Q: What does SevenNet-0 (machine-learned potential) give for hexagonal Hf<sub>6</sub>AlGa in No. 187?
A: The conventional cell volume is 162.6 Å³ and the number of formula units Z is 1.